First-principles data

orthorhombic InO4Ta (Pnc2, #30) was studied in r2SCAN, where its electron density of states mass equals 1.3 m_e, its effective density of conduction states at 300 K equals 3.9e+19 per cm³, its distance to the next conduction band equals 0.45 eV, its hole mass equals 2.2 m_e, its hole density of states mass equals 4.6 m_e and its effective density of valence states at 300 K equals 2.5e+20 per cm³.